Computed values

ilmenite NaSbO3, electrons in the conduction band | HSE06+SOC | Seebeck coefficient at 600 K (doping 1e+18 per cm³): -470 μV/K | Seebeck coefficient at 600 K (doping 1e+19 per cm³): -275 μV/K | Seebeck coefficient at 600 K (doping 1e+20 per cm³): -108 μV/K